DFT results

r2SCAN with hybrid band edges run on amorphous AlYO₃/4H-SiC gate stack (remark: a learned potential made the glass) finished: VBO (barrier for holes from the semiconductor into the insulator) = 2.58 eV